According to r2SCAN meta-GGA, HfIr2In (I4/mmm) has a unit-cell volume of 134.8 Å³ and a number of atoms in the cell of 8.